PrPt2B2C (space group I4/mmm, no. 139) was studied in DFT-r2SCAN, where its shear modulus G equals 84.9 GPa, its elastic modulus equals 224 GPa, its negative ratio of transverse to axial strain equals 0.32, its mass per unit volume equals 11.7 g/cm^3, its bulk modulus equals 207 GPa and its universal anisotropic index equals 0.66.
Within DFT-r2SCAN, Ti4Mn4N (space group R-3m) is found to have a shear modulus G of 90 GPa and an elastic modulus of 208 GPa.
Within r²SCAN+U, nickel niobate (space group P321, no. 150) is found to have a shear modulus G of 93.6 GPa, an elastic modulus of 243 GPa, a negative ratio of transverse to axial strain of 0.30, a mass per unit volume of 5.71 g/cm^3, a bulk modulus of 198 GPa and a universal anisotropic index of 0.12.
Sc4AuC2S (space group P-6m2, no. 187) was studied in DFT-r2SCAN, where its shear modulus G equals 64.8 GPa, its elastic modulus equals 165 GPa, its negative ratio of transverse to axial strain equals 0.27, its mass per unit volume equals 5.59 g/cm^3, its bulk modulus equals 121 GPa and its universal anisotropic index equals 0.14.
In experiments on Rh2O3 (Pbca), the density is 8.19 g/cm³ (III, orthorhombic, X-ray density, metastable at room temperature, X-ray diffraction). Within DFT-r2SCAN, rhodium sesquioxide(III) is found to have a shear modulus G of 117 GPa, an elastic modulus of 305 GPa, a negative ratio of transverse to axial strain of 0.30, a mass per unit volume of 8.13 g/cm^3, a bulk modulus of 257 GPa and a universal anisotropic index of 0.26.
B2 ScRh was studied in DFT-r2SCAN, where its shear modulus G equals 65 GPa and its elastic modulus equals 171 GPa.
Within r²SCAN+rVV10, AuSbTe (space group P2_1/c, no. 14) is found to have a shear modulus G of 11.6 GPa, an elastic modulus of 31.1 GPa, a negative ratio of transverse to axial strain of 0.34, a mass per unit volume of 8.45 g/cm^3, a bulk modulus of 26.1 GPa and a universal anisotropic index of 8.5.
Within DFT-r2SCAN, Nb6AlC4 (space group Cmcm, no. 63) is found to have a shear modulus G of 142 GPa and an elastic modulus of 354 GPa.